Compound, Symmetry, Case, Functional, Remark, Result
CuAg2SbTe4, Cmmm, -, MS0, -, formation energy -0.04 eV per atom
Sr3Au2Al4, C2/m, -, r²SCAN, -, interband ε2 (3 eV) 8.1; interband ε2 (5 eV) 4.2
Zr4CN(110) surface, Imma, "Zr4CN-terminated, with Zr4CN beneath", r²SCAN, -, work function 3.49 eV
Ti2GaC, R3m, -, r²SCAN, -, plasma frequency 3.76 eV; rms Fermi velocity 5.28 ×10⁵ m/s; resistivity times mean free path 18.7 ×10⁻¹⁶ Ω m²; lowest plasma frequency 1.43 eV; highest plasma frequency 4.50 eV; resistivity times mean free path along best axis 13.2 ×10⁻¹⁶ Ω m²
PrSn3, -, "(111) film, about 8 Å thick", PBEsol, -, net magnetic moment 0.59 μB per atom
AgCuIn2Te2Se2, C2, holes, r²SCAN with spin–orbit coupling, "The undoped crystal's own electrons and holes change the coefficient by 10 μV/K or more up to 10¹⁸ per cm³ at 300 K, up to 10¹⁹ at 600 K and up to 10²⁰ at 900 K, and the second set's often at heavier doping and lower temperature too. Those values, of which some even have their sign reversed, hang on the gap, and on giving electrons and holes the same relaxation time. r2SCAN usually makes a gap too narrow. HSE06 gives these bands a gap of 0.65 eV", Seebeck coefficient at 900 K (doping 1e+18 per cm³) -90 μV/K; Seebeck coefficient at 900 K (doping 1e+19 per cm³) 25 μV/K; Seebeck coefficient at 900 K (doping 1e+20 per cm³) 254 μV/K; Seebeck coefficient at 900 K (doping 1e+21 per cm³) 128 μV/K
Co3PtCu4, P2/m, -0.8% biaxial strain in the (001) plane, PBEsol, -, net magnetic moment 0.61 μB per atom
MnSb2F12, P-1, -, r²SCAN+U+rVV10, -, hole mass (along a) 13 m_e